DFT results

PBEsol+U gives SrCo3O4 in Cmmm (remark: another spin order may be lower) a magnetic moment of 8.99 μB per formula unit.

r2SCAN+rVV10 predicts that K3GdI6 in P21/c (remark: the magnetic order is undecided) has a magnetic moment of 7.0 μB/formula unit.